Q: What does PBE+D3(BJ) give for an isolated sheet of β-zirconium chloronitride (2 layers)?
A: The cleavage energy is 0.29 J/m^2.

Task: estimate the DFT-LDA result for an isolated sheet of Ni2 P2 S3 Te3 (Cm) (1 layer) (remark: doubtful: it relaxed to a cell whose proportions differ from the given one's by over 8%).
Answer: cleavage energy 0.23 J/m^2

Q: What does PBE+D3(BJ) give for an isolated sheet of InSe (indium(II) selenide) (R3m) (1 layer)?
A: The cleavage energy is 0.31 J/m^2.

Q: What does PBE+D3(BJ) give for an isolated sheet of Cl1 In2 N1 (Pmn21) (1 layer)?
A: The cleavage energy is 0.34 J/m^2.

Task: estimate the PBE+D3(BJ) result for an isolated sheet of Bi3 Sb1 Te6 (Cm) (1 layer).
Answer: cleavage energy 0.45 J/m^2

Task: estimate the rev-vdW-DF2 result for an isolated sheet of alpha-mercury(I) molybdate (2 layers).
Answer: cleavage energy 0.55 J/m^2

Q: What does MACE-MPA-0+D3(BJ) (machine-learned potential) give for an isolated sheet of ordered WS1.5Se0.5 (Cm) (3 layers)?
A: The cleavage energy is 0.53 J/m^2.

Task: estimate the PBEsol+D3(BJ) result for an isolated sheet of β-H2CdO2 (4 layers).
Answer: cleavage energy 1.01 J/m^2

Task: estimate the rev-vdW-DF2 result for an isolated sheet of F3 Ge1 Tl1 (P21/m) (1 layer).
Answer: cleavage energy 0.24 J/m^2

Q: What does PBE+D3(BJ) give for an isolated sheet of AlCl3 (aluminium trichloride) (C2/m) (2 layers)?
A: The cleavage energy is 0.19 J/m^2.

Task: estimate the vdW-DF-C09 result for an isolated sheet of 1T-cobalt ditelluride (3 layers).
Answer: cleavage energy 0.93 J/m^2

Q: What does r2SCAN+D3(BJ) give for an isolated sheet of S6 Sc1 Ta1 (Pm) (1 layer)?
A: The cleavage energy is 0.50 J/m^2.

Task: estimate the PBE+D3(BJ) result for an isolated sheet of CdI2-type hafnium(IV) selenide (3 layers).
Answer: cleavage energy 0.46 J/m^2

Q: What does PBE+D3(BJ) give for an isolated sheet of tetradymite-type Sb2SeTe2 (2 layers)?
A: The cleavage energy is 0.45 J/m^2.

Task: estimate the PBE+D3(BJ) result for an isolated sheet of 1T-titanium(IV) selenide (4 layers).
Answer: cleavage energy 0.62 J/m^2

Q: What does DFT-LDA give for an isolated sheet of SnF4 (stannic fluoride) (I4/mmm) (3 layers)?
A: The cleavage energy is 0.52 J/m^2.

Q: What does PBE+D3(BJ) give for an isolated sheet of Cu1 O2 Sn1 (P4mm) (4 layers) (remark: doubtful)?
A: The cleavage energy is 0.50 J/m^2.

Task: estimate the SevenNet-l3i5+D3(BJ) (machine-learned potential) result for a sheet of Sn2PtSSe5 (Cm) (2 layers).
Answer: cleavage energy 0.41 J/m^2

Q: What does SevenNet-0+D3(BJ) (machine-learned potential) give for an isolated sheet of Bi3 Sb1 Se2 Te4 (Cm) (1 layer)?
A: The cleavage energy is 0.47 J/m^2.

Q: What does PBE+D3(BJ) give for an isolated sheet of TaS2 (tantalum disulphide) (R-3m) (2 layers)?
A: The cleavage energy is 0.62 J/m^2.

Q: What does PBE+D3(BJ) give for an isolated sheet of S4 Sn1 Ti1 (P2/m) (2 layers)?
A: The cleavage energy is 0.43 J/m^2.

Task: estimate the PET-OMat-S+D3(BJ) (machine-learned potential) result for a sheet of CdTeMoO6 (P-421m) (1 layer).
Answer: cleavage energy 0.54 J/m^2

Task: estimate the PET-OMAD-S+D3(BJ) (machine-learned potential) result for an isolated sheet of ordered AlSe0.5S0.5 (P63mc) (1 layer).
Answer: cleavage energy 0.43 J/m^2

Q: What does DFT-LDA give for a sheet of ZnWO4 (C2/c) (2 layers)?
A: The cleavage energy is 0.44 J/m^2.